DFT results

When orthorhombic potassium metavanadate (KVO$_3$) (space group Pbcm) is calculated with GGA-PBEsol, the unit-cell volume is 312.2 Å³, the number of formula units Z is 4 and the volume per atom is 15.61 Å³.
We ran PBE+U on TiSnSi2O8 (space group Pm) and found that its unit-cell volume is 118.4 Å³ and its number of formula units Z is 1.
We ran GGA-PBE on cubic ordered InSb$_{0.25}$As$_{0.75}$ (space group P-43m) and found that its unit-cell volume (8 atoms) is 250.5 Å³.
We ran SCAN+rVV10 on tetragonal Zr$_2$Ir$_2$BiSb (space group P-4m2) and found that its unit-cell volume (6 atoms) is 126.8 Å³.
We ran r2SCAN+rVV10 on trigonal Ba$_2$Ge$_3$Si (space group P-3m1) and found that its unit-cell volume is 323.3 Å³ and its number of formula units Z is 2.
We ran GGA-PBEsol on monoclinic HfNbN$_2$ (space group C2/m) and found that its unit-cell volume (16 atoms) is 176.1 Å³.
When stannite copper manganese tin sulfide (space group I-42m) is calculated with PET-OMat-S (machine-learned potential), the unit-cell volume is 329.2 Å³ and the number of atoms in the cell is 16.
We ran SevenNet-0 (machine-learned potential) on rhombohedral BaAu$_2$Sn (space group R-3m) and found that its unit-cell volume (hexagonal axes) is 342.1 Å³ and its number of atoms in the cell is 12.
When hexagonal MoSnS$_2$Se$_2$ (space group P-6m2) is calculated with rVV10 (remark: doubtful: it relaxed to a cell whose proportions differ from the given one's by over 8%), the unit-cell volume (Z = 1) is 133.4 Å³ and the volume per atom is 22.23 Å³.
We ran GGA-PBEsol on tetragonal Ta$_5$Cr (space group P4/mmm) and found that its unit-cell volume (Z = 1) is 99.55 Å³ and its volume per atom is 16.59 Å³.
We ran WC on tetragonal SrCa$_3$S$_4$ (space group P4/mmm) and found that its unit-cell volume is 188.6 Å³ and its number of formula units Z is 1.
When silicon-I is calculated with LDA, the unit-cell volume (8 atoms) is 159.1 Å³.